First-principles data

With r2SCAN+rVV10, we obtain for Ba12CuAu5 [C2/m] a net spin moment (with spin-orbit coupling) of 0.43 μB per formula unit.
Calculations on BiAlSbO6 [P-31c] with r2SCAN yield a nearest neighbours (Al–O) of 1.91 Å, a nearest neighbours (Sb–O) of 1.98 Å and a nearest neighbours (Bi–O) of 2.27 Å.
With r2SCAN, we obtain for Al8OsW11O48 [P2] (spin-paired calculation) a volume of 15.3 Å³/atom.
With r2SCAN, we obtain for spinel ZnAl2Se4 (110) (outermost layer half a layer of Se, subsurface half a layer of Al, half a layer of Se and ZnAlSe2) a filled surface states above valence top of 0.59 eV and a tensile surface stress averaged over directions of 0.1 N/m.